Simulation summary

Compound; Symmetry; Method; Remark; Result
C2Cr2N3Ti3; I4mm; DFT (r2SCAN); doubtful; "volume of the conventional unit cell 190.1 Å³; number of formula units Z 2; volume per atom 9.504 Å³"
CsH4In; I41/amd; DFT (r2SCAN); -; "volume of the conventional unit cell (24 atoms) 499.9 Å³; volume per atom 20.83 Å³"